Computed values

- face-centered cubic argon: r2SCAN+D3(BJ) conventional cell volume (4 atoms) 148.6 Å³
- CuLi<sub>2</sub>P (F-43m): r2SCAN meta-GGA conventional cell volume 189.4 Å³, number of atoms in the cell 16
- Cr<sub>2</sub>Si (I4/mcm): r2SCAN meta-GGA unit cell volume 160.1 Å³, number of atoms in the cell 12, volume per atom 13.34 Å³
- Rb2Np3HfO12 (R-3m): r2SCAN meta-GGA cell volume V (hexagonal axes) 973.6 Å³, number of atoms in the cell 54, volume per atom 18.03 Å³
- CdS<sub>2</sub>Sn (P4/mmm): PET-OMat-S (machine-learned potential) unit cell volume 91.60 Å³, number of atoms in the cell 4
- C<sub>4</sub>PbSnTa<sub>4</sub> (P3m1): DFT (PBEsol) unit cell volume 164.2 Å³, number of formula units Z 1
- LaScIn2O6 (R-3): r2SCAN meta-GGA volume of the conventional unit cell (hexagonal axes, Z = 3) 454.4 Å³
- As<sub>2</sub>Ba<sub>6</sub>BiBr<sub>3</sub> (C2/m): r2SCAN+rVV10 unit-cell volume 949.9 Å³, number of formula units Z 2
- Ag2Ga (P-62m): DFT-LDA cell volume 143.2 Å³, number of atoms in the cell 9, volume per atom 15.91 Å³
- Ir<sub>6</sub>Ru<sub>4</sub>Sb<sub>11</sub>Te<sub>9</sub> (P1): r2SCAN+rVV10 unit-cell volume (Z = 1) 666.9 Å³
- Sb4AlN5 (I-4m2): PET-MAD-S 1.6 (machine-learned potential) conventional cell volume 338.1 Å³, number of atoms in the cell 20, volume per atom 16.91 Å³
- Cu<sub>3</sub>Ga<sub>2</sub>Y (P6<sub>3</sub>/mmc): r2SCAN meta-GGA unit cell volume 192.2 Å³, number of atoms in the cell 12